r2SCAN meta-GGA predicts that Pt₃Cu₂ (R-3m, no. 166) has a number of electrons in occupied 5d states per Pt atom of 9.0, a centre of gravity of the occupied Pt 5d states with respect to the Fermi energy of -3.35 eV, a number of electrons in occupied 3d states per Cu atom of 9.8 and a centre of gravity of the occupied Cu 3d states with respect to the Fermi energy of -2.25 eV.

r2SCAN meta-GGA gives BaMg₄Ge₃ (P4/mmm, no. 123) (remark: metallic, and in good metals electrons carry most of the heat) a ratio of bulk modulus to shear modulus of 1.15, a longitudinal wave velocity of 5.27 km s⁻¹, a shear wave velocity of 3.34 km s⁻¹, a vm of 3.68 km s⁻¹, a Debye temp. of 383 K and a κph,min of 0.81 W/(m·K).

r2SCAN meta-GGA predicts that CrMn₂Co (P4/mmm, no. 123) has a real part of the dielectric function at 633 nm of 9.9 and a dielectric loss factor ε″ at 633 nm wavelength of 22.

a fit to the RPA's screening (on r2SCAN's bands) gives Tl₃LaS₃ (R-3, no. 148) an inverse screening length μ of 1.17 Å⁻¹.

r2SCAN meta-GGA predicts that Sc₂Co₃Ge₅ (C2/c, no. 15) has a number of electrons in occupied 3d states per Sc atom of 1.9, a centre of gravity of the occupied Sc 3d states with respect to the Fermi energy of -2.37 eV, a number of electrons in occupied 3d states per Co atom of 8.0, a centre of gravity of the occupied Co 3d states with respect to the Fermi energy of -2.04 eV, a number of electrons in occupied 4s states per Ge atom of 1.4 and a centre of gravity of the occupied Ge 4s states with respect to the Fermi energy of -9.29 eV.

r2SCAN meta-GGA predicts that NaEuSiO₄ (Pnma, no. 62) has an energy above hull (E_hull) of 0.0 meV atom⁻¹, a cohesive energy (E_coh) of 5.69 eV per atom and a theoretical density of 4.67 g cm⁻³.

r2SCAN meta-GGA predicts that FeSi-type RuSi has an absolute ratio of negative- to positive-Grüneisen mode contributions to thermal expansion at 300 K, calculated with r²SCAN of 0.00 % and a direction-averaged CLTE at 300 K (full QHA with r2SCAN) of 5.7 ppm/°C.

r2SCAN meta-GGA predicts that ordered Hf₀.₅Zr₁.₅Se₃ (C2/m, no. 12) has a DOS at the Fermi level of 0.49 per eV per atom.

HSE06 hybrid DFT predicts that Ba₅Fe₄S₁₁ (Pmn2₁, no. 31) has a theoretical Eg^dir of 2.05 eV.

r2SCAN+rVV10 predicts that TlUOBr4 (C2/m) has a net spin moment of 0.00 Bohr magnetons per atom.

r2SCAN meta-GGA predicts that Ti5Ir6Cu (Immm) has a nearest-neighbour bond length d(Ti–Ir) of 2.60 Å and a nearest-neighbour bond length d(Ir–Cu) of 2.74 Å.

HSE03 predicts that the (110) facet of ScAg₄ (I4/m, no. 87) (4.6 Å thin film) has a theoretical Eg of 0.00 eV.

r2SCAN meta-GGA gives Ca₃Zn₂Si₄ (C2/m, no. 12) an incompressibility of 65 GPa.

HSE06 hybrid DFT gives KNpTiO₅ (C2/c, no. 15) a theoretical Eg of 2.73 eV.

HSE06 hybrid DFT predicts that CrVO4 (P2/c) has a theoretical Eg of 2.17 eV. Measurements on CrVO4 (phase II) find a band gap of 2.6 eV.

r2SCAN meta-GGA gives CaLa2MgIr (P4/mmm) a mean net atomic charge of Ca from Bader analysis of 0.56 e, a mean net atomic charge of La from Bader analysis of 0.81 e, a mean net atomic charge of Mg from Bader analysis of 1.06 e and a mean net atomic charge of Ir from Bader analysis of -3.23 e.

r2SCAN meta-GGA gives Ca4IrGa (C2/c) a DOS at the Fermi level of 0.37 per eV per atom.

r2SCAN meta-GGA gives Sr₄Mg₃Ag (P4/mmm, no. 123) a Sr 4d projected DOS at the Fermi level (states/eV per Sr atom) of 1.01 and an Ag 4d projected DOS at the Fermi level (states/eV per Ag atom) of 0.026.

r2SCAN meta-GGA gives Y₂AgGe₆ (Amm2, no. 38) a formation energy per atom of -0.33 eV per atom.

HSE06 hybrid DFT gives the (100) facet of GaAl₂P₂Sb (I-4m2, no. 119) (8.0 Å thin film) (remark: doubtful: it includes the strain energy of another functional's geometry) a surface energy σ of 0.71 J/m^2.

r2SCAN meta-GGA predicts that Zn(Cu) in SrCuIn₃ (I4mm, no. 107) (1 of 5 replaced) has an average DOS within approximately ±0.4 eV of the Fermi level of 0.364 states/eV per atom.

HSE06 + SOC gives n-type carriers in cubic ZnO₂ a Seebeck coefficient α for a doping density of 1e+18/cm³ at 300 K of -767 μV/K, a Seebeck coefficient α for a doping density of 1e+19/cm³ at 300 K of -569 μV/K, a Seebeck coefficient α for a doping density of 1e+20/cm³ at 300 K of -371 μV/K and a Seebeck coefficient α for a doping density of 1e+21/cm³ at 300 K of -173 μV/K.

HSE06 hybrid DFT gives a random mixed crystal of Be₀.₃₇₅Zn₀.₆₂₅SiN₂ (Pna2₁, no. 33) an energy of the lowest conduction band near the k-point (0, 0.35, 0) above the valence-band top of 6.49 eV.

DFT (PBEsol) gives MgZnSi2N4 (I-4) a formation energy per atom of -1.11 eV per atom.

r2SCAN meta-GGA predicts that V3Cu2 (I4/mmm) has a theoretical Eg of 0.00 eV.

r2SCAN+rVV10 with HSE06 band edges gives V(S) in NaInSnS₄ (I-4, no. 82) (in the growth environment that most promotes this defect) a ΔHf (EF = E_VBM + Eg/2) of 0.94 eV.

r2SCAN meta-GGA predicts that La₂Pd₃ZnSn₄ (P-4m2, no. 115) has a number of electrons in occupied 5d states per La atom of 2.1, a centre of gravity of the occupied La 5d states with respect to the Fermi energy of -2.21 eV, a number of electrons in occupied 4f states per La atom of 0.2, a centre of gravity of the occupied La 4f states with respect to the Fermi energy of -1.56 eV, a number of electrons in occupied 4d states per Pd atom of 9.3 and a centre of gravity of the occupied Pd 4d states with respect to the Fermi energy of -3.41 eV.

HSE06 hybrid DFT gives Sn2Ge2SSe3 (R3m) (+0.75% uniaxial strain along [11-20]) a theoretical Eg of 0.39 eV.

r2SCAN meta-GGA gives the (20-21) facet of TaNb₃Be₄B₄ (P-6m2, no. 187) a surface energy σ of 3.37 J/m^2.

r2SCAN meta-GGA gives Ag4Zn5 (I4/mmm) an unscreened plasma frequency of 8.90 eV, a root mean square (RMS) electron velocity on the Fermi surface of 13.9 ×10⁵ m/s, a ρ0 × λ of 8.80 ×10⁻¹⁶ Ω m², a lowest Drude plasma frequency of 8.89 eV, a max. plasma freq. of 8.91 eV and a resistivity–mean free path product along the best axis of 8.78 ×10⁻¹⁶ Ω m².

r2SCAN meta-GGA predicts that Zn₃BeO₄ (I-42m, no. 121) has an n-type DOS effective mass of 0.29 m_0, a conduction-band effective DOS at 300 K of 3.9e+18 cm⁻³, an energy distance from the lowest conduction band to the next of 3.90 eV, a mh of 1.7 m_0, a density of states effective mass of holes of 3.1 m_0 and a valence-band effective DOS at 300 K of 1.4e+20 cm⁻³.

r2SCAN meta-GGA gives Fe₂RhPd (P4/mmm, no. 123) an average Bader volume of Fe of 10.7 Å^3, an average Bader volume of Rh of 16.7 Å^3 and an average Bader volume of Pd of 16.4 Å^3.